Simulation summary

crystal, symmetry, system, functional, remark, valence band maximum below the vacuum level [eV]
NiSnF6, R-3, "(10-14) surface, ending in half a plane of F over half a plane of F and NiSnF2, from the bulk band edges", HSE06, -, 10.56
BiGeS₄Sb, -, sheet, r²SCAN, doubtful, 6.21
NdO₃Ti, "Pnma, orthorhombic", "(100) surface plane, 2 O termination above Nd, from the bulk band edges", HSE06, 4f levels left out, 3.68
BrLaNa₂O₁₂Sb₄, "R-3, rhombohedral", (0001) surface plane, r2SCAN+rVV10, -, 6.72
cubic double perovskite barium magnesium tungstate, -, "(111) surface plane, half a layer of Mg termination above BaO₃, from the bulk band edges", HSE06, -, 4.87
F₆Ge₂Sr, "C2/m, monoclinic", "(201) surface plane, F termination above GeF₂, from the bulk band edges", r2SCAN+rVV10, -, 6.57
C₄H₁₄F₂N₂O₁₀P₂U₂, "P-1, triclinic", "(100) surface plane, O termination above half a layer of F and H, from the bulk band edges", HSE06, -, 8.52
Li₅O₅Ta, "C2/m, monoclinic", "(110) surface plane, half a layer of O termination above Li, from the bulk band edges", HSE06, -, 6.74
As₆BeSi₃Zn₂, "Fdd2, orthorhombic", (010) surface plane, r²SCAN, -, 5.41
calcium diselenite, "Pbca, orthorhombic", "(001) surface plane, O termination above O, from the bulk band edges", HSE06, -, 7.17
half-Heusler YAuSn, F-43m, "(311) surface, ending in half a plane of Au over Sn, from the bulk band edges", HSE06, -, 3.91
Cu2AlBS4, I-4, "(100) surface, 12.7 Å film", r²SCAN, "doubtful: the cells may differ in a second way, such as a distortion that only some of them made, so their differences needn't come from the stated change", 5.96
Cu₃O₄Sr, "Cmmm, orthorhombic", "(120) surface plane, Cu3O4Sr termination above Cu3O4Sr, from the bulk band edges", r²SCAN, -, 4.62
monoclinic silicon pyrophosphate, -, "(001) surface plane, O termination above P, from the bulk band edges", HSE06, -, 12.08
BaCuO₄, "P-1, triclinic", "(001) surface plane, O termination above BaO, from the bulk band edges", HSE06, -, 5.68
CaO₆SnTe, "P312, trigonal", "(11-20) surface plane, 5.3 Å thick film", r²SCAN, -, 7.28
Ga₂Ra₂Se₅, "Pbca, orthorhombic", (100) surface plane, r2SCAN+rVV10, -, 4.68
Br₇Mn₂Rb₃, "I4/mmm, tetragonal", "(100) surface plane, 7.9 Å thick film", PBEsol, not the ground state, 4.14
Cd₂OS, "Cm, monoclinic", "(30-1) surface plane, Cd termination above CdO₂S₂, from the bulk band edges", r²SCAN, -, 5.87
strontium dialuminate, "C2/c, monoclinic", "(100) surface plane, half a layer of SrO termination above AlO₂, from the bulk band edges", r²SCAN, -, 5.41
nickel pyrovanadate, "C2/m, monoclinic", "(010) surface plane, Ni termination above 2 O, from the bulk band edges", r2SCAN+U, -, 7.21
MgS, F-43m, "(210) surface, ending in half a plane of Mg over S, from the bulk band edges", HSE06, -, 7.11
silver indium sulfide, "Pmn2₁, orthorhombic", "(100) surface plane, 4.1 Å thick film", BEEF-vdW, -, 5.80
Rb2MgHF3, Immm, "(100) surface, 6.1 Å film", r²SCAN, -, 4.78
AsBBa₃S₇, "Pnma, orthorhombic", "(001) surface plane, half a layer of S termination above As, from the bulk band edges", r2SCAN+rVV10, -, 5.86
BaF₇Nb, "P2₁/m, monoclinic", "(10-1) surface plane, F termination above 2 F, F, Nb, Ba and 2 F, from the bulk band edges", r²SCAN, -, 9.66
Ba₃GdInS₆, "R-3c, rhombohedral", "(05-54) surface plane, S termination above S and S, from the bulk band edges", r2SCAN+rVV10, -, 5.32
GaMgMoO₄, "Imma, orthorhombic", "(001) surface plane, Ga termination above Mo₂O₄, from the bulk band edges", HSE06, -, 5.27
zirconium oxysulfide, "P-62m, hexagonal", (10-12) surface plane, r²SCAN, -, 5.60
CdO₆TeTi, "P312, trigonal", "(11-20) surface plane, 10.3 Å thick film", r²SCAN, -, 7.77
Ag₂CaGeS₄, "I222, orthorhombic", "(100) surface plane, 10.2 Å thick film", r²SCAN, -, 5.71
As₃In₄P, "Pmn2₁, orthorhombic", "(100) surface plane, 10.7 Å thick film", HSE06, -, 5.33